Simulation summary

Within r²SCAN, Rb4Sc14Se14S7 (space group C2/m, no. 12) is found to have a cell volume V of 1937 Å³ and a number of formula units Z of 2.